Computed values

compound & symmetry & functional & remark & result \\
\hline
Ho2Pd2Pb & #127 & r2SCAN meta-GGA & - & cell volume V 219.8 Å³; number of formula units Z 2; volume per atom 21.98 Å³ \\
Li4SnC4 & #164 & r2SCAN meta-GGA & - & unit cell volume (18 atoms) 266.6 Å³ \\
LiFeAlH6 & P312 & r2SCAN meta-GGA & - & unit cell volume 76.41 Å³; number of atoms in the cell 9 \\
Cu2GaAlO4 & #164 & r2SCAN+U & - & cell volume V 83.44 Å³; number of atoms in the cell 8; volume per atom 10.43 Å³ \\
CaO & #194 & r2SCAN meta-GGA & - & cell volume V (Z = 2) 55.52 Å³ \\
CoPt3Se6 & R-3 & DFT (PBEsol) & - & conventional cell volume (hexagonal axes, Z = 3) 584.7 Å³ \\
Mg2Cd2Zn2S5O & Cm & DFT (PBE) & - & unit cell volume (Z = 2) 506.3 Å³ \\
Cu2HgGeS3Se & Cm & PET-MAD-S 1.6 (machine-learned potential) & - & unit-cell volume (Z = 2) 331.3 Å³ \\
C11H16N2O6Zn & #1 & r2SCAN+rVV10 & - & unit cell volume 309.6 Å³; number of formula units Z 1; volume per atom 8.600 Å³ \\
Li4Tl2Al2Se5S3 & #1 & DFT (PBEsol) & - & unit-cell volume (16 atoms) 377.2 Å³ \\
InGa3P4 & Cm & DFT (PBE) & - & cell volume V 355.1 Å³; number of atoms in the cell 16 \\
Mg2HfZrO6 & #225 & MACE-MPA-0 (machine-learned potential) & - & cell volume V (40 atoms) 547.9 Å³ \\
SiSnBi & #8 & DFT-LDA & - & unit-cell volume (Z = 2) 145.8 Å³ \\
Sr3AuAl3Si2 & #189 & r2SCAN meta-GGA & - & volume of the conventional unit cell (9 atoms) 206.5 Å³; volume per atom 22.95 Å³ \\
RbCuAl2Te4 & #40 & r2SCAN+rVV10 & - & unit cell volume (32 atoms) 1023 Å³ \\
GaAl4N5 & I-4 & r2SCAN meta-GGA & - & volume of the conventional unit cell 212.1 Å³; number of formula units Z 2 \\
HfZrZn2Ga2 & #164 & r2SCAN meta-GGA & - & unit-cell volume 100.9 Å³; number of atoms in the cell 6 \\
MgLiCuSnS4 & I-4 & TPSSh & doubtful: the cell isn't fully relaxed & volume of the conventional unit cell 343.2 Å³; number of atoms in the cell 16; volume per atom 21.45 Å³ \\
Y3LuNi4Sb4 & #215 & DFT (PBEsol) & - & volume of the conventional unit cell (Z = 1) 243.9 Å³ \\
SrSn2Se3 & Immm & DFT (PBEsol) & - & unit cell volume (Z = 2) 332.8 Å³ \\
Zn2Re2O9 & #12 & r2SCAN meta-GGA & - & unit cell volume 815.9 Å³; number of atoms in the cell 52 \\
CoNiSi2 & #26 & PET-OMat-S (machine-learned potential) & - & volume of the conventional unit cell (8 atoms) 95.32 Å³; volume per atom 11.92 Å³ \\
Hf2SiNi4Ge4 & Immm & r2SCAN meta-GGA & - & cell volume 324.9 Å³; number of formula units Z 2 \\
MoTiSiC3 & #156 & PET-OMat-S (machine-learned potential) & - & conventional cell volume 73.41 Å³; number of formula units Z 1; volume per atom 12.24 Å³ \\
Zn2Ge2P2SbAs & #1 & CAM-B3LYP & - & unit cell volume 181.7 Å³; number of formula units Z 1; volume per atom 22.71 Å³ \\
TiTa2V3 & #166 & DFT (PBE) & - & unit cell volume (hexagonal axes, Z = 3) 281.2 Å³; volume per atom 15.62 Å³ \\
BeHg6Te7 & #146 & HSE06 hybrid DFT & - & cell volume V (hexagonal axes, Z = 3) 1383 Å³ \\
Ca2CuO2Cl2 & #139 & DFT (PBEsol) & - & unit cell volume (Z = 2) 217.9 Å³ \\
MgIrAgIn & #216 & DFT (PBEsol) & - & cell volume 268.5 Å³; number of formula units Z 4 \\
ordered In0.5Al0.5Sb & #115 & r2SCAN+rVV10 & - & conventional cell volume 127.0 Å³; number of atoms in the cell 4 \\
ZrSiO4 & #38 & DFT-LDA & - & cell volume (24 atoms) 546.8 Å³; volume per atom 22.78 Å³ \\
CsPbGdS4 & #4 & r2SCAN+rVV10 & - & volume of the conventional unit cell (14 atoms) 418.5 Å³ \\